Simulation summary

Compound; Symmetry; Case; Functional; Remark; Result
SrCa₃La₂Sb₂O₁₂; P1, #1; -; r²SCAN + SOC; -; "VB spin splitting 3 meV; spin splitting Δ_CB 0.00 meV"
Sc3Ga3Al; C2/m; -; r²SCAN; -; calculated bandgap energy 0.00 eV
Nb4CoSi; P4/mcc; -; r²SCAN; -; "plasma frequency ω_p 2.60 eV; Fermi velocity v_F (rms) 2.15 ×10⁵ m/s; resistivity–mean free path product (ρλ) 17.2 ×10⁻¹⁶ Ω m²; smallest principal plasma frequency 2.37 eV; plasma frequency along the direction where it is highest 3.01 eV; resistivity–mean free path product along the best axis 13.4 ×10⁻¹⁶ Ω m²"
Co₈Pt₃; C2/m, #12; -; r²SCAN; -; bulk modulus B_0 218 GPa
Mn₂VO₄; P1, #1; -; r²SCAN+U; -; "energy above the convex hull 29 meV per atom; mass per unit volume 4.70 g/cm³"
MgAu7; Fm-3m; -; r²SCAN; -; "Au 5d PDOS per atom integrated over occupied states 9.8; occupied Au 5d band center relative to the Fermi level -4.54 eV"
Ba₅Se₄S; Immm, #71; S monovacancy, at the allowed chemical potentials that minimize its formation energy; r²SCAN+rVV10 with HSE06 band edges; further charges may be stable; "defect formation energy at the valence band maximum (q = +2) -4.06 eV; defect formation energy at the valence band maximum (q = +1) -2.50 eV; defect formation energy at the valence band maximum (q = 0) 0.28 eV"
Al(SO₄)(OH); C2/c, #15; hole carriers; r²SCAN + SOC; -; "(S²σ/τ)_max at T = 300 K 18 ×10¹⁰ W/(m K² s); (S²σ/τ)_max at T = 600 K 29 ×10¹⁰ W/(m K² s); (S²σ/τ)_max at T = 900 K 32 ×10¹⁰ W/(m K² s)"
Ag₂HgI₄; P4̄2m, #111; -; r²SCAN+rVV10 and r²SCAN; -; "stiffness coefficient c11 22.9 GPa; stiffness coefficient c12 16.2 GPa; stiffness coefficient c13 18.7 GPa; stiffness coefficient c33 24.4 GPa; stiffness coefficient c44 8.1 GPa; stiffness coefficient c66 6.4 GPa"
YGeSbTe₄; Pnma, #62; temperature: 900, bands: hse06, carriers: holes, doping: 19; phonons at Γ and the response to a field (r²SCAN); -; "ε_s (AMSET input) 76.1; effective polar optical phonon energy ħω_po 15 meV"
Mg3Ru3Ga2B; P-62m; -; r²SCAN; -; "CIELAB lightness L* 75; CIELAB a* 1; CIE b* 4; C* 4"
YScRh₄; F4̄3m, #216; -; r²SCAN; -; formation energy per atom -0.75 eV/atom